Calculated properties

Within DFT (r2SCAN), AgAlGa2 (P3m1) is found to have an aluminum 3p occupation number per atom of 1.9 and a barycentre of the filled part of the Al 3p band referenced to the Fermi energy of -4.78 eV.